LC-ωPBE gives BaSrSSe (No. 160) a cell volume V (hexagonal axes, 12 atoms) of 376.9 Å³.